Computed values

With r²SCAN, we obtain for the Ca-Zn-Al compound CaZn2Al4 (space group Cmmm) a W_adh with Cu(001) (DFT, r²SCAN) of 2.24 J/m^2, a r²SCAN-calculated excess energy per unit area of the interface with Cu(001) of 0.44 J/m^2 and a wetting ratio Wad/2γ with Cu(001) (r²SCAN) of 0.641.